| formula | symmetry | theory | result |
|---|---|---|---|
| TiOs2Si | No. 225 | PET-OMAD-S (machine-learned potential) | unit-cell volume (16 atoms) 214.0 Å³; volume per atom 13.38 Å³ |
| ScTiNO2 | No. 24 | TM | volume of the conventional unit cell 217.2 Å³; number of atoms in the cell 20 |
| Be2TaVP2 | P-6m2 | DFT-PBEsol | volume of the unit cell (6 atoms) 69.06 Å³; volume per atom 11.51 Å³ |
| LaZn | Pm-3m | DFT (r2SCAN) | conventional cell volume (2 atoms) 52.96 Å³; volume per atom 26.48 Å³ |
| Er4PdHg | No. 216 | r²SCAN+rVV10 | unit cell volume (Z = 16) 2373 Å³ |
| Hf2Ti3Rh | No. 166 | DFT (r2SCAN) | volume of the conventional unit cell (hexagonal axes, Z = 3) 323.2 Å³; volume per atom 17.95 Å³ |
| potassium pentaselenide | No. 12 | hybrid DFT (HSE06) | cell volume (14 atoms) 415.8 Å³ |
| bromine | No. 64 | rVV10 | unit cell volume (8 atoms) 247.5 Å³ |
| rutile ruthenium dioxide | - | HISS | cell volume V 60.92 Å³; number of formula units Z 2 |
| Hf13C8N3S3 | P3m1 | DFT (r2SCAN) | unit-cell volume 367.7 Å³; number of atoms in the cell 27 |
| Tb3AlBr3 | No. 221 | r²SCAN+rVV10 | unit cell volume (7 atoms) 195.5 Å³ |
| C9H16O5S | No. 4 | r²SCAN+rVV10 | cell volume V 511.5 Å³; number of formula units Z 2 |
| V3MoN2 | No. 156 | DFT (r2SCAN) | cell volume (Z = 1) 65.49 Å³; volume per atom 10.91 Å³ |
| MgIrZn | Imma | optB86b-vdW | cell volume V (Z = 4) 189.7 Å³ |
| Hf4MnRu | No. 59 | PET-OMat-S (machine-learned potential) | unit cell volume (Z = 2) 220.3 Å³ |
| Hf6C | No. 164 | DFT (r2SCAN) | cell volume (7 atoms) 138.7 Å³; volume per atom 19.81 Å³ |